Simulation summary

| compound | symmetry | system | method | remark | result |
|---|---|---|---|---|---|
| IrTi | Cmmm, orthorhombic | (001) in-plane biaxial strain of -0.75% | vdW-DF-C09 | - | density of states within about 0.2 eV of the Fermi level 0.767 states/eV per atom; mean Fermi velocity 3.754 10⁵ m/s; energy relative to the unstrained cell 2.384 meV/atom; mean in-plane stress, positive in tension -3.590 GPa |
| CoTa2W2 | I4/mmm, tetragonal | - | r²SCAN+SOC | not the ground state | density of states within about 0.2 eV of the Fermi level 0.483 states/eV per atom; largest spin moment on one atom 1.674 μB; largest orbital moment on one atom, in size 0.103 μB |
| Ag2CdPbS2Se2 | Fmm2 | +1.2% shear strain between [100] and [010] | PBEsol+D3 | - | density of states within about 0.2 eV of the Fermi level 0.166 states/eV per atom |
| AgLa2Rh2 | P2/m, monoclinic | - | DFT-HSE06 | - | density of states within about 0.2 eV of the Fermi level 0.446 states/eV per atom; shear modulus (Hill average) 20.34 GPa; Young's modulus (Hill average) 56.02 GPa; Poisson's ratio (Hill average) 0.377; longitudinal speed of sound in a polycrystal 3.531 km/s; transverse speed of sound in a polycrystal 1.568 km/s |
| AsCu2 | P4/nmm, tetragonal | - | DFT-r2SCAN | - | density of states within about 0.2 eV of the Fermi level 0.342 states/eV per atom |
| CN3Nb2Zr2 (11-20) surface | R3m, rhombohedral | d_slab = 7.9 Å | DFT-r2SCAN | - | density of states within about 0.2 eV of the Fermi level 0.384 states/eV per atom |
| V4C3 | C2/m | - | DFT-PBEsol | - | density of states within about 0.2 eV of the Fermi level 0.557 states/eV per atom; shear modulus (Hill average) 147.6 GPa; Young's modulus (Hill average) 370.4 GPa; Poisson's ratio (Hill average) 0.255; longitudinal speed of sound in a polycrystal 8.756 km/s; transverse speed of sound in a polycrystal 5.022 km/s |
| NiRu2 | P-3m1, trigonal | - | SG4 | - | density of states within about 0.2 eV of the Fermi level 1.397 states/eV per atom; mean Fermi velocity 3.619 10⁵ m/s; shear modulus (Hill average) 145.4 GPa; Young's modulus (Hill average) 373.8 GPa; elastic constant C11 531.0 GPa; elastic constant C12 222.1 GPa |
| C2GeNb4Si (11-20) surface | P-6m2, hexagonal | d_slab = 4.8 Å | HISS | - | density of states within about 0.2 eV of the Fermi level 0.259 states/eV per atom |
| Ag3Te (11-20) surface | P6_3/mmc, hexagonal | d_slab = 9.2 Å | AM05 | - | density of states within about 0.2 eV of the Fermi level 0.267 states/eV per atom |
| Al5PdTb | P4/mmm, tetragonal | - | DFT-PBEsol | - | density of states within about 0.2 eV of the Fermi level 1.262 states/eV per atom; spin polarisation near the Fermi level -78.64 %; shear modulus (Hill average) 65.63 GPa; Young's modulus (Hill average) 160.0 GPa; elastic constant C11 200.2 GPa; elastic constant C12 26.07 GPa |
| Ga3AsSb2 | P-3m1 | - | DFT-r2SCAN | - | density of states within about 0.2 eV of the Fermi level 0.420 states/eV per atom |
| MgPt2SnSr (100) surface | I-4m2, tetragonal | d_slab = 4.3 Å | DFT-r2SCAN | doubtful | density of states within about 0.2 eV of the Fermi level 0.673 states/eV per atom |
| Ir2Si | Fm-3m, cubic | - | DFT-r2SCAN | - | density of states within about 0.2 eV of the Fermi level 0.779 states/eV per atom; mean Fermi velocity 6.801 10⁵ m/s; Drude plasma energy (mean over directions) 9.159 eV; resistivity times mean free path, ρλ (mean over directions) 5.189 10⁻¹⁶ Ω m² |
| Ni2Si2Sr | I4/mmm, tetragonal | (001) in-plane biaxial strain of -3.6% | MS0 | - | density of states within about 0.2 eV of the Fermi level 0.560 states/eV per atom; energy relative to the unstrained cell 22.49 meV/atom; mean in-plane stress, positive in tension -5.968 GPa |
| LaNi2Al3 | P6/mmm | - | r²SCAN+rVV10 | - | density of states within about 0.2 eV of the Fermi level 0.636 states/eV per atom |